At the r2SCAN meta-GGA level, monoclinic In1 O4 Ta1 (space group No. 12) shows a m*h,b of 1.7 m_e, a m* of holes at 3° from the c-axis of 5.2 m_e and a hole mass 3° off the bc-plane normal of 20 m_e. At the r2SCAN+rVV10 level, K2TbPuTe4 (space group P2/m) shows an effective mass of holes at 4° to the a-axis of 0.31 m_e, a m*h,b of 1.0 m_e and an effective mass of holes at 4° to the ab-plane normal of 3.1 m_e. According to r2SCAN+rVV10, tetragonal As1 Br1 K4 (space group No. 141) has a mh (∥ ab) of 7.0 m_e and a c-axis hole mass mh,c of 1.4 m_e. According to r2SCAN+U, trigonal Co1 F6 Na1 Rh1 (space group No. 149) has a mh (∥ ab) of 14 m_e and a c-axis hole mass mh,c of 23 m_e. At the r2SCAN meta-GGA level, monoclinic O7 P2 Ti1 (space group No. 14) shows a mh* (∥ a) of 2.3 m_e, a m*h,b of 2.3 m_e and a hole effective mass perpendicular to the ab plane of 14 m_e. At the r2SCAN+U level, wurtzite MnO (space group P63mc) shows a mh (∥ ab) of 1.8 m_e and a c-axis hole mass mh,c of 21 m_e. At the r2SCAN+rVV10 level, orthorhombic C3H4AgN3 (space group No. 33) shows a mh* (∥ a) of 2.4 m_e, a m*h,b of 5.4 m_e and a c-axis hole mass mh,c of 32 m_e. At the r2SCAN+rVV10 level, NaHfVSe4 (space group Cm) shows a c-axis hole mass mh,c of 0.20 m_e, a m*h,b of 0.59 m_e and a hole effective mass perpendicular to the bc plane of 16 m_e. According to r2SCAN+rVV10, In2Te5(II) has a m*h,b of 0.32 m_e, an effective hole mass 3° away from the [10−1] direction of 1.0 m_e and a hole mass 23° off the bc-plane normal of 1.2 m_e. According to r2SCAN+rVV10, C6H8Br2HgN2 (space group P-1) has an effective mass of holes at 4° to the a-axis of 0.89 m_e, an effective hole mass 3° away from the [01−1] direction of 3.5 m_e and an effective hole mass 12° away from the [111] direction of 16 m_e. At the r2SCAN+rVV10 level, rhombohedral Cl6 Hg1 Pb1 Tl2 (space group No. 146) shows a mh (∥ ab) of 0.79 m_e and a c-axis hole mass mh,c of 0.89 m_e. According to r2SCAN+rVV10, monoclinic Ac1 K3 Sm2 Te6 (space group No. 12) has a mh* (∥ a) of 0.48 m_e, a m*h,b of 0.49 m_e and a hole effective mass perpendicular to the ab plane of 2.2 m_e. At the r2SCAN+rVV10 level, triclinic As2 F14 H2 Zn1 (space group No. 2) shows an effective hole mass 17° away from the [1−1−1] direction of 4.9 m_e, an effective hole mass 26° away from the [111] direction of 15 m_e and an effective hole mass 9° away from the [01−1] direction of 34 m_e. At the r2SCAN meta-GGA level, tetragonal Li2 Se4 Si1 Zn1 (space group No. 82) shows a mh (∥ ab) of 1.4 m_e and a c-axis hole mass mh,c of 0.84 m_e. At the r2SCAN+rVV10 level, triclinic In2 S3 Se1 Zn1 (space group No. 1) shows an effective hole mass 6° away from the [11−1] direction of 0.30 m_e, a mh* (25° from b*) of 1.3 m_e and an effective hole mass 26° away from the [1−10] direction of 3.0 m_e. At the r2SCAN meta-GGA level, RbBiF6 (space group R-3) shows a mh (∥ ab) of 14 m_e and a c-axis hole mass mh,c of 33 m_e. According to r2SCAN+rVV10, monoclinic Bi2 In4 S9 (space group No. 11) has a mh* (∥ a) of 1.1 m_e, a m*h,b of 1.8 m_e and a hole effective mass perpendicular to the ab plane of 5.7 m_e. At the r2SCAN+rVV10 level, monoclinic H2 Hg1 S1 (space group No. 12) shows a m*h,b of 0.63 m_e, an effective hole mass 3° away from the [10−1] direction of 0.97 m_e and a hole mass 26° off the bc-plane normal of 1.7 m_e. According to r2SCAN+rVV10, C8H9CuF8N4Sb (space group P4/nmm) has a mh (∥ ab) of 5.5 m_e and a c-axis hole mass mh,c of 1.2 m_e. According to r2SCAN meta-GGA, K2CuP2O7 (space group P-421m) has a mh (∥ ab) of 2.4 m_e. According to r2SCAN+rVV10, MgMn2O8 (space group P-3m1) has a mh (∥ ab) of 3.2 m_e and a c-axis hole mass mh,c of 3.8 m_e. At the r2SCAN meta-GGA level, Nb3O7F (space group Cmmm) shows a c-axis hole mass mh,c of 1.5 m_e and a mh* (∥ a) of 1.8 m_e. At the r2SCAN+rVV10 level, Tl2TiS4 (space group Pbca) shows a mh* (∥ a) of 0.45 m_e, a c-axis hole mass mh,c of 3.9 m_e and a m*h,b of 14 m_e. At the r2SCAN meta-GGA level, monoclinic Os1 P1 S1 (space group No. 14) shows an effective mass of holes at 10° to the a-axis of 0.73 m_e, a m*h,b of 0.99 m_e and an effective mass of holes at 10° to the ab-plane normal of 3.8 m_e. At the r2SCAN+rVV10 level, Y4N2Te3 (space group P21/c) shows a m*h,b of 0.21 m_e, an effective mass of holes at 9° to the ab-plane normal of 1.4 m_e and an effective mass of holes at 9° to the a-axis of 3.5 m_e. According to r2SCAN meta-GGA, ZnTiN2 (space group P3m1) has a mh (∥ ab) of 0.38 m_e and a c-axis hole mass mh,c of 1.9 m_e. According to r2SCAN meta-GGA, rhombohedral F2 Fr1 I1 (space group No. 166) has a mh (∥ ab) of 3.7 m_e and a c-axis hole mass mh,c of 26 m_e. At the r2SCAN+rVV10 level, triclinic C14H12ClNO2 (space group No. 2) shows an effective hole mass 7° away from the [11−1] direction of 4.1 m_e and an effective hole mass 25° away from the [111] direction of 10 m_e. According to r2SCAN+rVV10, monoclinic Cd2 K2 Se2 Te1 (space group No. 12) has a m*h,b of 0.29 m_e, a hole mass 4° off the bc-plane normal of 8.4 m_e and a m* of holes at 4° from the c-axis of 17 m_e. According to r2SCAN meta-GGA, Tl3As2F9 (space group P-3m1) has a mh (∥ ab) of 0.89 m_e and a c-axis hole mass mh,c of 3.3 m_e. According to r2SCAN+rVV10, monoclinic K2 Np1 Sc2 Se6 (space group No. 12) has a mh* (∥ a) of 2.9 m_e and a m*h,b of 5.2 m_e. According to r2SCAN+rVV10, monoclinic C8H14N2O9 (space group No. 4) has an effective hole mass 18° away from the [101] direction of 2.0 m_e, a m*h,b of 7.4 m_e and an effective hole mass 25° away from the [10−1] direction of 9.9 m_e.